Computed values

CsRbMgSn (Amm2, orthorhombic); r2SCAN; band gap Eg neglecting spin-orbit coupling (r2SCAN): 0.41 eV
CaIrF6 (C2/m, monoclinic); r2SCAN; ρ_calc: 4.33 g/cc
Ba3O2(AsO4) (Cmc21); r2SCAN; average Bader volume of Ba: 26.1 Å³; average Bader volume of As: 8.3 Å³; average Bader volume of O: 18.5 Å³
HfTi2Ni2Pd2As4 (Pm, monoclinic); r2SCAN; density of states at the Fermi level with spin-orbit coupling: 0.16 per eV per atom
BaSe2O5 (C2/c, monoclinic), atomically thin sheet, 2-layer stack; r2SCAN+D3(BJ); energy of cleavage: 0.4 J/m^2
Zr2IrSi2 (Immm, orthorhombic); r2SCAN; bare conduction-electron plasma energy Ep: 3.53 eV; lowest of the three principal unscreened plasma energies: 2.78 eV; lowest-energy plasmon: 19.08 eV; solar absorptance αs (opaque): 46 %; light transmittance τv of a 10 nm layer: 26 %; width of the hyperbolic region: 0.00 eV
MnInSnCl5 (C2/c, monoclinic); r2SCAN+U+rVV10; distance to the convex hull: 107 meV atom⁻¹; ρ_calc: 3.21 g/cc; DFT+SOC formation energy: -1.188 eV atom⁻¹
C10H4Cl5NO2S (P-1, triclinic); HSE06+D3(BJ) (remark: doubtful); hole effective mass (harmonic mean over directions): 3.358 m0